{"compound": "Na2InF5", "space_group": "Cmcm, No. 63", "method": "r2SCAN", "bulk over shear modulus": 2.94, "longitudinal sound speed [km/s]": 4.23, "transverse sound speed [km/s]": 2.05, "mean sound speed [km/s]": 2.30, "Debye temperature [K]": 271, "minimum lattice thermal conductivity [W/(m K)]": 0.73}
{"compound": "KTaP2O6(P2O7)", "space_group": "P212121, No. 19", "method": "r2SCAN", "elastic constant (C44) [GPa]": 17.2, "elastic constant (C55) [GPa]": 51.5, "elastic constant (C66) [GPa]": 45.2}
{"compound": "CaMg9Ni3", "space_group": "C2/m, No. 12", "method": "r2SCAN", "absorption of a small sphere in water (400 to 700 nm) [μm²/μm³]": 16, "absorption of a small sphere in water (700 to 1350 nm) [μm²/μm³]": 4.5}
{"compound": "K2AgVCl6", "space_group": "C2/m, No. 12", "method": "r2SCAN+U+rVV10", "electron density of states mass [m_e]": 7.3, "effective density of conduction states at 300 K [per cm³]": 5e+20, "distance to the next conduction band of its spin [eV]": 1.24, "hole mass [m_e]": 14, "hole density of states mass [m_e]": 16, "effective density of valence states at 300 K [per cm³]": 1.7e+21}
{"compound": "Cs2RbMg3H9", "space_group": "R-3m", "method": "vdW-DF2", "volume [Å³ per atom]": 16.7}
{"compound": "HfMnRh2", "space_group": "Fm-3m, No. 225", "method": "r2SCAN", "remark": "metallic, and in good metals electrons carry most of the heat", "bulk over shear modulus": 2.50, "longitudinal sound speed [km/s]": 4.98, "transverse sound speed [km/s]": 2.54, "mean sound speed [km/s]": 2.85, "Debye temperature [K]": 339, "minimum lattice thermal conductivity [W/(m K)]": 0.90}
{"compound": "CaTiF6 (100) surface", "space_group": "C2/m, No. 12", "system": "film 12.3 angstroms in thickness", "method": "TASK", "calculated band gap [eV]": 5.86}
{"compound": "K2TeCl5", "space_group": "Cmcm, No. 63", "method": "r2SCAN+rVV10", "absorption of a small sphere in water (400 to 700 nm) [μm²/μm³]": 2.4, "absorption of a small sphere in water (700 to 1350 nm) [μm²/μm³]": 25}
{"compound": "Co2PtCu8", "space_group": "C2/m", "method": "PET-OMat-S (machine-learned potential)", "volume [Å³ per atom]": 12.1}
{"compound": "ZrMnCo2Ir2Al2", "space_group": "P-4m2, No. 115", "method": "r2SCAN", "states at the Fermi level per eV per atom of its element (Zr 4d)": 0.15, "states at the Fermi level per eV per atom of its element (Mn 3d)": 0.23, "states at the Fermi level per eV per atom of its element (Co 3d)": 0.18, "states at the Fermi level per eV per atom of its element (Ir 5d)": 0.16, "states at the Fermi level per eV per atom of its element (Al 3p)": 0.10}
{"compound": "Pd9ZnSb2", "space_group": "P4/mmm, No. 123", "system": "121Sb Mössbauer spectroscopy", "method": "r2SCAN", "isomer shift against InSb (Sb) [mm/s]": 0.39, "quadrupole coupling (Sb) [mm/s]": -0.27, "field gradient Vzz (Sb) [×10²¹ V/m²]": 0.62, "field gradient's asymmetry (Sb)": 0.00}
{"compound": "HfNbAl2", "space_group": "P4/mmm, No. 123", "method": "r2SCAN", "absorption of a small sphere in water (400 to 700 nm) [μm²/μm³]": 16, "absorption of a small sphere in water (700 to 1350 nm) [μm²/μm³]": 5.4}